Calculated properties

compound, symmetry, method, result
AcZrO2N, Pnma, PBEsol, cell volume V 287.4 Å³; number of atoms in the cell 20
In2AsSb, P-4m2, PET-MAD-S 1.6 (machine-learned potential), cell volume V 126.3 Å³; number of formula units Z 1
YNbN2, P63/mmc, PET-OMAD-S (machine-learned potential), cell volume V 95.22 Å³; number of atoms in the cell 8
GaCl2I, C2/m, r2SCAN+D3(BJ), cell volume V 550.1 Å³; number of formula units Z 4
K2HgSiSSe3, Cm, PBEsol, cell volume V (16 atoms) 445.7 Å³
SbNH3Cl7, P1, r2SCAN+D4, cell volume V (12 atoms) 246.7 Å³
Ce4NiSb4, I-42m, r²SCAN, cell volume V 548.5 Å³; number of atoms in the cell 18
NaCu3ZrSe2S2, Cmm2, LDA, cell volume V (18 atoms) 370.4 Å³
Ta2CGe, R-3m, PBEsol, "cell volume V (hexagonal axes, Z = 3) 170.6 Å³"
Bi2YScO6, P3m1, PBE, cell volume V 142.0 Å³; number of formula units Z 1; volume per atom 14.20 Å³
Ba2CuTe3, P-6, PBEsol, cell volume V 282.5 Å³; number of formula units Z 1; volume per atom 47.08 Å³
Ni3Ga2Al, P-3m1, r²SCAN, cell volume V (6 atoms) 71.09 Å³; volume per atom 11.85 Å³
Pb19Ti6RuO14I36, P3, r²SCAN, cell volume V (76 atoms) 2757 Å³
Cr3GeN, P-421m, PBEsol, cell volume V (Z = 2) 108.1 Å³
GdNiPb2, P4/nmm, PBEsol, cell volume V 183.3 Å³; number of atoms in the cell 8
silver(I) selenide (Ag2Se), P212121, PBEsol, cell volume V (Z = 4) 228.6 Å³; volume per atom 19.05 Å³